DFT results

| compound | space group | functional | result |
|---|---|---|---|
| monoclinic La$_2$Zn$_2$N$_3$ | #12 | DFT (r2SCAN) | nearest neighbours (Zn–N) 1.99 Å; nearest neighbours (La–N) 2.57 Å |
| trigonal LiBa$_2$TcH$_6$ | #164 | DFT (r2SCAN) | nearest neighbours (Tc–H) 1.82 Å; nearest neighbours (Li–H) 2.01 Å; nearest neighbours (Ba–H) 2.81 Å |
| tetragonal Rb$_2$TlTaSe$_4$ | #121 | r²SCAN+rVV10 | nearest neighbours (Ta–Se) 2.41 Å; nearest neighbours (Tl–Se) 3.14 Å; nearest neighbours (Rb–Se) 3.39 Å |
| tetragonal Nb$_2$MoCo | #123 | DFT (r2SCAN) | nearest neighbours (Nb–Co) 2.73 Å; nearest neighbours (Nb–Mo) 2.73 Å |
| trigonal NaLaCu$_2$As$_2$ | #164 | DFT (r2SCAN) | nearest neighbours (Cu–As) 2.43 Å; nearest neighbours (Na–Cu) 3.10 Å; nearest neighbours (La–As) 3.12 Å |
| tetragonal HfIr$_4$Zn$_2$Ga | #123 | DFT (r2SCAN) | nearest neighbours (Ir–Ga) 2.61 Å; nearest neighbours (Ir–Zn) 2.61 Å; nearest neighbours (Hf–Ir) 2.71 Å |
| rhombohedral Hf$_2$Cu$_2$Zn$_{15}$ | #166 | DFT (r2SCAN) | nearest neighbours (Zn–Zn) 2.45 Å; nearest neighbours (Cu–Cu) 2.61 Å; nearest neighbours (Hf–Cu) 2.93 Å |
| monoclinic In$_4$GaSn$_4$ | #10 | DFT (r2SCAN) | nearest neighbours (Ga–Sn) 2.94 Å; nearest neighbours (In–Sn) 2.98 Å |
| orthorhombic LaScTe$_3$ | #62 | r²SCAN+rVV10 | nearest neighbours (Sc–Te) 2.87 Å; nearest neighbours (La–Te) 3.18 Å |
| monoclinic V$_2$O$_3$(OH)$_2$ | #12 | r²SCAN+U+rVV10 | nearest neighbours (O–H) 1.00 Å; nearest neighbours (V–O) 1.78 Å |
| orthorhombic Na$_2$ReH$_9$ | #62 | DFT (r2SCAN) | nearest neighbours (Re–H) 1.66 Å; nearest neighbours (Na–H) 2.36 Å |
| hexagonal La$_2$Pd$_7$Al$_{12}$ | #174 | DFT (r2SCAN) | nearest neighbours (Pd–Al) 2.49 Å; nearest neighbours (La–Al) 3.24 Å; nearest neighbours (La–Pd) 3.25 Å |
| cubic Ba$_2$LaBiO$_6$ | #201 | DFT (r2SCAN) | nearest neighbours (Bi–O) 2.11 Å; nearest neighbours (La–O) 2.36 Å; nearest neighbours (Ba–O) 2.78 Å |
| monoclinic Ag$_2$Au$_2$Bi | #12 | DFT (r2SCAN) | nearest neighbours (Au–Au) 2.89 Å; nearest neighbours (Ag–Ag) 2.93 Å; nearest neighbours (Au–Bi) 3.04 Å |
| tetragonal Ce$_4$PaP$_5$ | #87 | DFT (r2SCAN) | nearest neighbours (Pa–P) 2.81 Å; nearest neighbours (Ce–P) 2.93 Å |
| HfNb2C2 | Immm | DFT (r2SCAN) | nearest neighbours (Nb–C) 2.18 Å; nearest neighbours (Hf–C) 2.29 Å |
| trigonal HfV$_3$In$_2$C$_2$ | #156 | DFT (r2SCAN) | nearest neighbours (V–C) 2.05 Å; nearest neighbours (Hf–C) 2.23 Å; nearest neighbours (V–In) 2.92 Å |
| orthorhombic Tm$_3$Fe$_4$Ge$_4$ | #71 | DFT (r2SCAN) | nearest neighbours (Fe–Fe) 2.41 Å; nearest neighbours (Fe–Ge) 2.47 Å; nearest neighbours (Tm–Ge) 2.88 Å |
| tetragonal YCoRh$_2$C | #123 | DFT (r2SCAN) | nearest neighbours (Co–C) 1.94 Å; nearest neighbours (Rh–C) 2.09 Å; nearest neighbours (Y–Rh) 2.85 Å |
| triclinic Li$_2$OsO$_4$ | #2 | DFT (r2SCAN) | nearest neighbours (Os–O) 1.81 Å; nearest neighbours (Li–O) 1.92 Å |
| CmZr2F12 | C2/m | DFT (r2SCAN) | nearest neighbours (Zr–F) 2.03 Å; nearest neighbours (Cm–F) 2.28 Å |
| hexagonal SnNb$_3$Se$_6$ | #182 | DFT (r2SCAN) | nearest neighbours (Nb–Se) 2.60 Å; nearest neighbours (Sn–Se) 2.94 Å |
| orthorhombic BaCuAl | #62 | DFT (r2SCAN) | nearest neighbours (Cu–Al) 2.43 Å; nearest neighbours (Ba–Cu) 3.29 Å |
| tetragonal YRhIrB$_2$ | #119 | DFT (r2SCAN) | nearest neighbours (Ir–B) 2.15 Å; nearest neighbours (Rh–B) 2.15 Å; nearest neighbours (Y–B) 3.04 Å |
| monoclinic Tl$_2$BaTiF$_8$ | #10 | DFT (r2SCAN) | nearest neighbours (Ti–F) 1.84 Å; nearest neighbours (Tl–F) 2.62 Å; nearest neighbours (Ba–F) 2.63 Å |
| tetragonal NbAg$_2$Zn$_3$ | #123 | DFT (r2SCAN) | nearest neighbours (Ag–Zn) 2.77 Å; nearest neighbours (Nb–Zn) 2.83 Å |
| rhombohedral C3S | #160 | DFT (r2SCAN) | nearest neighbours (Si–O) 1.61 Å; nearest neighbours (Ca–O) 2.30 Å |
| RhIrIn2 | P4/mmm | DFT (r2SCAN) | nearest neighbours (Ir–In) 2.78 Å; nearest neighbours (Rh–In) 2.78 Å |
| CeAg2In Heusler compound | - | DFT (r2SCAN) | nearest neighbours (Ag–In) 3.09 Å; nearest neighbours (Ce–Ag) 3.09 Å |
| Ca2MgGa4Al3 | P-4m2 | DFT (r2SCAN) | nearest neighbours (Ga–Al) 2.48 Å; nearest neighbours (Mg–Ga) 2.67 Å; nearest neighbours (Ca–Al) 3.28 Å |
| monoclinic TiMo$_2$Te$_6$ | #12 | r²SCAN+rVV10 | nearest neighbours (Mo–Te) 2.68 Å; nearest neighbours (Ti–Te) 2.73 Å |
| monoclinic K$_2$PmBiSe$_4$ | #10 | r²SCAN+rVV10 | nearest neighbours (Pm–Se) 2.95 Å; nearest neighbours (Bi–Se) 2.96 Å; nearest neighbours (K–Se) 3.28 Å |